First-principles data

YPdGa6 intermetallic in P4/mmm, tetragonal; DFT (PBEsol) (remark: doubtful); N(E) within ~0.2 eV of EF: 0.270 states/eV per atom
SrAuZn2Sn intermetallic in Imm2, orthorhombic; DFT (LDA); N(E) within ~0.2 eV of EF: 0.427 states/eV per atom
scandium bismuth selenide (Sc4BiSe3) in Pmmm, orthorhombic, +1.2% uniaxial strain along [010]; LAK; N(E) within ~0.2 eV of EF: 0.562 states/eV per atom
barium cobalt germanide (BaCo2Ge) in P63/mmc, hexagonal, at 3 GPa; TM; N(E) within ~0.2 eV of EF: 1.013 states/eV per atom; spin polarization around the Fermi energy: -33.43 %; highest spin magnetic moment among all atomic sites: 1.348 μ_B
Pt2NiZn in I4/mmm; DFT (r2SCAN); N(E) within ~0.2 eV of EF: 0.663 states/eV per atom; mean magnitude of the group velocity on the Fermi surface: 3.680 10⁵ m/s; spin polarization around the Fermi energy: -60.88 %; highest spin magnetic moment among all atomic sites: 1.034 μ_B
Fe2Rh2Pd3 intermetallic in R3m, rhombohedral; hybrid DFT (HSE06); N(E) within ~0.2 eV of EF: 0.496 states/eV per atom; spin polarization around the Fermi energy: -40.53 %; highest spin magnetic moment among all atomic sites: 3.511 μ_B
Zr8MnNi intermetallic in C2/m, monoclinic, +1.5% uniaxial strain along [010]; TM; N(E) within ~0.2 eV of EF: 1.235 states/eV per atom
tungsten tantalum boride (W2TaB2) in P4/mbm, tetragonal; MS1; N(E) within ~0.2 eV of EF: 0.465 states/eV per atom
lead nickel oxide (Pb3Ni2O5) in Cmmm, orthorhombic; BEEF-vdW; N(E) within ~0.2 eV of EF: 0.505 states/eV per atom; highest spin magnetic moment among all atomic sites: 0.217 μ_B
titanium vanadium chromium nitride (TiV2CrN4) in Cmmm, orthorhombic; DFT (PBEsol) (remark: doubtful); N(E) within ~0.2 eV of EF: 0.795 states/eV per atom; spin polarization around the Fermi energy: -1.65 %; highest spin magnetic moment among all atomic sites: 1.670 μ_B
ScNi5 intermetallic in F-43m, cubic; WC; N(E) within ~0.2 eV of EF: 1.466 states/eV per atom
palladium germanide (Pd3Ge4) in R-3m, rhombohedral, (11-20) surface, 5.9 Å film; DFT (r2SCAN); N(E) within ~0.2 eV of EF: 0.390 states/eV per atom